Simulation summary

| Compound | Symmetry | Method | Result | measured |
|---|---|---|---|---|
| Mg14MnCrO16 | Pmmm | HSE06 hybrid DFT | sizes of the largest moments within atomic spheres (Mn) 4.16 μB; sizes of the largest moments within atomic spheres (Cr) 3.17 μB | - |
| CuMg5Ni2O8 | P4/mmm | HSE06 hybrid DFT | sizes of the largest moments within atomic spheres (Ni) 1.68 μB; sizes of the largest moments within atomic spheres (Cu) 0.74 μB | - |
| KVMoF6 | P312 | HSE06 hybrid DFT | sizes of the largest moments within atomic spheres (V) 2.28 μB; sizes of the largest moments within atomic spheres (Mo) 1.76 μB | - |
| BaV8O16 | P-1 | HSE06 hybrid DFT | sizes of the largest moments within atomic spheres (V) 1.46 μB | - |
| NaCaMoF6 | P-31c | HSE06 hybrid DFT | sizes of the largest moments within atomic spheres (Mo) 1.75 μB | - |
| K2LiPa3S8 | Cm | HSE06 hybrid DFT | sizes of the largest moments within atomic spheres (Pa) 0.90 μB | - |
| NiV2O6·4H2O | C2/c | HSE06 hybrid DFT | sizes of the largest moments within atomic spheres (Ni) 1.72 μB | - |
| Ni3(PO4)2 | P-1 | HSE06 hybrid DFT | sizes of the largest moments within atomic spheres (Ni) 1.73 μB | - |
| CsCr(NH3)6(ClO4)2Cl2 | R-3 | HSE06 hybrid DFT | sizes of the largest moments within atomic spheres (Cr) 2.57 μB | - |
| Ba3Ti20O40 | C2/m | HSE06 hybrid DFT | sizes of the largest moments within atomic spheres (Ti) 0.58 μB | - |
| K2CaVF6 | Fm-3m | HSE06 hybrid DFT | sizes of the largest moments within atomic spheres (V) 2.26 μB | - |
| YCr(BO3)2 | R-3 | HSE06 hybrid DFT | sizes of the largest moments within atomic spheres (Cr) 2.50 μB | - |
| CaMnSn2Br8 | P2/m | HSE06 hybrid DFT | sizes of the largest moments within atomic spheres (Mn) 4.57 μB | - |
| SrN2 | I4/mmm | HSE06 hybrid DFT | sizes of the largest moments within atomic spheres (N) 0.29 μB | - |
| Ba2CuPuO6 | I4/m | HSE06 hybrid DFT | sizes of the largest moments within atomic spheres (Cu) 0.72 μB; sizes of the largest moments within atomic spheres (Pu) 0.14 μB | - |
| PbZnNiO4 | Imma | HSE06 hybrid DFT | sizes of the largest moments within atomic spheres (Ni) 1.71 μB | - |
| Rb4Fe3F12 | C2/m | HSE06 hybrid DFT | sizes of the largest moments within atomic spheres (Fe) 4.04 μB; sizes of the largest moments within atomic spheres (F) 0.13 μB | - |
| Ca3LaFe4O12 | Pm | HSE06 hybrid DFT | sizes of the largest moments within atomic spheres (Fe) 3.79 μB; sizes of the largest moments within atomic spheres (O) 0.11 μB | - |
| C30H20Cu4N2O16 | P-1 | HSE06 hybrid DFT | sizes of the largest moments within atomic spheres (Cu) 0.77 μB | - |
| Cs3VCl6·4H2O | Immm | HSE06 hybrid DFT | sizes of the largest moments within atomic spheres (V) 1.54 μB | - |
| Cs2SnVBr6 | Fm-3m | HSE06 hybrid DFT | sizes of the largest moments within atomic spheres (V) 2.60 μB | - |
| Rb2CrO3 | C2/c | HSE06 hybrid DFT | sizes of the largest moments within atomic spheres (Cr) 1.60 μB | - |
| Ag5CuBr8 | I-4 | HSE06 hybrid DFT | sizes of the largest moments within atomic spheres (Cu) 0.58 μB; sizes of the largest moments within atomic spheres (Br) 0.11 μB | - |
| zinc-blende CoO | - | HSE06 hybrid DFT | sizes of the largest moments within atomic spheres (Co) 2.46 μB | CoO (rock salt, Fm-3m): ordered moment = 3.8 μB (for Co) |